Simulation summary

Within PBEsol+DMFT, Hf$_3$TiC$_2$Si$_2$ (P3m1) is found to have a coefficient of the T-linear term in the electronic heat capacity of 7.368 mJ/(mol K²).

Within PBEsol+DMFT, V5Ge3 (P63/mcm) (+3% biaxial strain in the (0001) plane) is found to have a coefficient of the T-linear term in the electronic heat capacity of 33.080 mJ/(mol K²).